compound	symmetry	theory	result
ZnTe	-	bond-order (force field)	unit cell volume 219.1 Å³; number of atoms in the cell 8; volume per atom 27.39 Å³
Mo2CuNiAl8	P4/mmm	DFT (r2SCAN)	unit cell volume 207.6 Å³; number of formula units Z 1
LaCdSi	Cmcm	r2SCAN+rVV10	unit cell volume 297.4 Å³; number of formula units Z 4
TiRu6Al5	Cmmm	DFT (r2SCAN)	unit cell volume (24 atoms) 323.1 Å³
V2SiC	P63/mmc	DFT (r2SCAN)	unit cell volume (8 atoms) 89.44 Å³
Ba3MgSb2O9	P6_3/mmc	DFT (r2SCAN)	unit cell volume 429.9 Å³; number of formula units Z 2; volume per atom 14.33 Å³
Al2AsP	P2_1/m	LAK	unit cell volume 183.3 Å³; number of atoms in the cell 8
In2CO	R-3m	MACE-MPA-0 (machine-learned potential)	unit cell volume (hexagonal axes) 370.6 Å³; number of formula units Z 6; volume per atom 15.44 Å³
LuCuSSe	P3m1	MS1	unit cell volume (Z = 1) 83.35 Å³; volume per atom 20.84 Å³
Ta4NbMo3C4	Pm	DFT-PBEsol	unit cell volume (12 atoms) 157.5 Å³
AlB5P6	Amm2	GFN1-xTB (tight binding)	unit cell volume (24 atoms) 422.7 Å³; volume per atom 17.61 Å³
beta-PtI2	P21/c	r2SCAN+D4	unit cell volume 398.6 Å³; number of atoms in the cell 12
ferroelectric LiNbO3	R3c	PET-MAD-S 1.6 (machine-learned potential)	unit cell volume (hexagonal axes, Z = 6) 315.9 Å³; volume per atom 10.53 Å³
CrW2CN2	Amm2	DFT (r2SCAN)	unit cell volume (Z = 2) 115.0 Å³; volume per atom 9.581 Å³
Cs2ScInTe4	C2	mBEEF	unit cell volume 762.4 Å³; number of formula units Z 2; volume per atom 47.65 Å³
MoO2	R3m	r2SCAN+rVV10	unit cell volume (hexagonal axes, 9 atoms) 100.5 Å³; volume per atom 11.17 Å³
Hf4CdGaN2	P-6m2	PET-OMat-S (machine-learned potential)	unit cell volume 130.3 Å³; number of atoms in the cell 8; volume per atom 16.29 Å³
DyCo2Si2	I4/mmm	DFT-PBEsol	unit cell volume (Z = 2) 141.2 Å³
ilmenite-type ZnTiO3	R-3	r2SCAN+rVV10	unit cell volume (hexagonal axes) 306.4 Å³; number of atoms in the cell 30
ZrVGa	I4/mmm	hybrid DFT (HSE06)	unit cell volume (Z = 4) 204.7 Å³
Fe2RuNi	R-3m	DFT-PBEsol	unit cell volume (hexagonal axes) 139.1 Å³; number of formula units Z 3; volume per atom 11.59 Å³
LiLuF4	P4/nbm	DFT (r2SCAN)	unit cell volume (Z = 2) 135.4 Å³; volume per atom 11.28 Å³
GeSi3	Fmm2	DFT-PBEsol	unit cell volume (16 atoms) 348.7 Å³; volume per atom 21.80 Å³
Sc2AlAs3	P-6m2	PET-OMat-S (machine-learned potential)	unit cell volume (Z = 1) 122.6 Å³